Simulation summary

With r²SCAN+rVV10 with HSE06 band edges, we obtain for a Fm-3m Pt(100)/Pnma PbCl2(100) Schottky contact (remark: this method failed a lab check: a barrier's change between two metals on one substrate) an n-type Schottky barrier height of 2.01 eV and a p-type Schottky barrier height of 2.24 eV.